Simulation summary

[r2SCAN meta-GGA] Sr₄PtAg in P4/mmm, No. 123: interband contribution to ε2 at 0.5 eV = 22, interband contribution to ε2 at 0.75 eV = 27, interband contribution to ε2 at 1 eV = 23, interband contribution to ε2 at 1.25 eV = 25, interband contribution to ε2 at 1.5 eV = 25, interband contribution to ε2 at 2 eV = 9.7
[r2SCAN meta-GGA] Y₃Ga₂Si₂ in C2/m, No. 12: interband contribution to ε2 at 0.5 eV = 43, interband contribution to ε2 at 0.75 eV = 25, interband contribution to ε2 at 1 eV = 19, interband contribution to ε2 at 1.25 eV = 15, interband contribution to ε2 at 1.5 eV = 12, interband contribution to ε2 at 2 eV = 16
[r2SCAN meta-GGA] Tm₃Ru in Pnma, No. 62: interband contribution to ε2 at 0.5 eV = 70, interband contribution to ε2 at 0.75 eV = 49, interband contribution to ε2 at 1 eV = 37, interband contribution to ε2 at 1.25 eV = 28, interband contribution to ε2 at 1.5 eV = 20, interband contribution to ε2 at 2 eV = 20
[r²SCAN+rVV10] PtTe₅ in P2/m, No. 10: interband contribution to ε2 at 0.5 eV = 38, interband contribution to ε2 at 0.75 eV = 49, interband contribution to ε2 at 1 eV = 56, interband contribution to ε2 at 1.25 eV = 63, interband contribution to ε2 at 1.5 eV = 54, interband contribution to ε2 at 2 eV = 27
[r²SCAN+rVV10] Y₂CuSb₄ in P-4m2, No. 115: interband contribution to ε2 at 3 eV = 14, interband contribution to ε2 at 5 eV = 8.1
[r2SCAN meta-GGA] Ba₂MgZn₄In₃ in P-4m2, No. 115: interband contribution to ε2 at 0.5 eV = 48, interband contribution to ε2 at 0.75 eV = 33, interband contribution to ε2 at 1 eV = 25, interband contribution to ε2 at 1.25 eV = 21, interband contribution to ε2 at 1.5 eV = 18, interband contribution to ε2 at 2 eV = 20
[r2SCAN meta-GGA] Ca4AuSn3 in Pmm2: interband contribution to ε2 at 3 eV = 9.8, interband contribution to ε2 at 5 eV = 6.5
[r2SCAN meta-GGA] La₁₂ScAl₃ in P4/mmm, No. 123: interband contribution to ε2 at 0.5 eV = 82, interband contribution to ε2 at 0.75 eV = 60, interband contribution to ε2 at 1 eV = 50, interband contribution to ε2 at 1.25 eV = 46, interband contribution to ε2 at 1.5 eV = 38, interband contribution to ε2 at 2 eV = 26
[r2SCAN meta-GGA] NpRh₃ in Pm-3m, No. 221: interband contribution to ε2 at 3 eV = 16, interband contribution to ε2 at 5 eV = 14
[r²SCAN+rVV10] Tl₃BiSe₄ in R-3m, No. 166: interband contribution to ε2 at 0.5 eV = 1.1, interband contribution to ε2 at 0.75 eV = 4.1, interband contribution to ε2 at 1 eV = 28, interband contribution to ε2 at 1.25 eV = 14, interband contribution to ε2 at 1.5 eV = 13, interband contribution to ε2 at 2 eV = 14
[r2SCAN meta-GGA] Ca₂PtAuAl₄ in Amm2, No. 38: interband contribution to ε2 at 3 eV = 14, interband contribution to ε2 at 5 eV = 4.8
[r2SCAN meta-GGA] Y₃PSe₂ in Immm, No. 71: interband contribution to ε2 at 3 eV = 2.9, interband contribution to ε2 at 5 eV = 7.9
[r²SCAN+rVV10] Sr₃La₃MgTe₈ in R-3m, No. 166: interband contribution to ε2 at 3 eV = 6.1, interband contribution to ε2 at 5 eV = 7.3
[r2SCAN meta-GGA] Sc₂MnFe₃ in P6₃/mmc, No. 194: interband contribution to ε2 at 0.5 eV = 99, interband contribution to ε2 at 0.75 eV = 60, interband contribution to ε2 at 1 eV = 35, interband contribution to ε2 at 1.25 eV = 30, interband contribution to ε2 at 1.5 eV = 27, interband contribution to ε2 at 2 eV = 22
[r2SCAN meta-GGA] La₃Ge₄ in Immm, No. 71: interband contribution to ε2 at 0.5 eV = 42, interband contribution to ε2 at 0.75 eV = 36, interband contribution to ε2 at 1 eV = 28, interband contribution to ε2 at 1.25 eV = 27, interband contribution to ε2 at 1.5 eV = 18, interband contribution to ε2 at 2 eV = 12
[r2SCAN meta-GGA] ScHfCu6 in Pmm2: interband contribution to ε2 at 3 eV = 13, interband contribution to ε2 at 5 eV = 11
[r2SCAN meta-GGA] V₃Ru in Immm, No. 71: interband contribution to ε2 at 3 eV = 30, interband contribution to ε2 at 5 eV = 11
[r2SCAN meta-GGA] MoCo2Pt in I-4m2: interband contribution to ε2 at 3 eV = 32, interband contribution to ε2 at 5 eV = 7.3
[r2SCAN meta-GGA] Sc₂RuAu in P4/mmm, No. 123: interband contribution to ε2 at 0.5 eV = 58, interband contribution to ε2 at 0.75 eV = 36, interband contribution to ε2 at 1 eV = 18, interband contribution to ε2 at 1.25 eV = 16, interband contribution to ε2 at 1.5 eV = 16, interband contribution to ε2 at 2 eV = 9.9
[r2SCAN meta-GGA] Nb₈Zn in I4/mmm, No. 139: interband contribution to ε2 at 3 eV = 17, interband contribution to ε2 at 5 eV = 16
[r2SCAN meta-GGA] LaPt3Cu2 in P6/mmm: interband contribution to ε2 at 3 eV = 12, interband contribution to ε2 at 5 eV = 5.7
[r2SCAN meta-GGA] Zr₂FeIn in P4/mmm, No. 123: interband contribution to ε2 at 3 eV = 18, interband contribution to ε2 at 5 eV = 11
[r2SCAN meta-GGA] AuCu3-type ThSn₃: interband contribution to ε2 at 0.5 eV = 74, interband contribution to ε2 at 0.75 eV = 31, interband contribution to ε2 at 1 eV = 21, interband contribution to ε2 at 1.25 eV = 17, interband contribution to ε2 at 1.5 eV = 17, interband contribution to ε2 at 2 eV = 27
[r²SCAN+rVV10] Y₄PtAuSe₂ in P2/m, No. 10: interband contribution to ε2 at 3 eV = 4.7, interband contribution to ε2 at 5 eV = 9.9